Calculated properties

Zr2VFe3 (R-3m, No. 166), at 8 GPa by PBEsol+DMFT -> Sommerfeld parameter γ 42.438 mJ/(mol K²)
LaCu10In (Pmmm) by r2SCAN meta-GGA -> E_hull 84 meV/atom, crystal binding energy relative to isolated atoms 3.82 eV/atom, DOS at the Fermi level 0.39 per eV per atom, Sommerfeld parameter γ from the bare DOS at EF 11.0 mJ/(mol K²), calculated density 8.40 g/cm³